Calculated properties

compound	symmetry	functional	r²SCAN spin-splitting energy ΔE at the VBM [meV]	linear-in-k spin-splitting parameter of the valence band edge from r²SCAN [eV Å]	Rashba character of the spin texture around the valence band maximum in r²SCAN [%]	r2SCAN spin splitting at the conduction band minimum [meV]	linear spin-splitting coefficient at the conduction band minimum (r2SCAN) [eV Å]
W3TeSe5	P-62m, no. 189	r2SCAN with spin-orbit coupling	0.000	0.02	0.00	0.000	0.02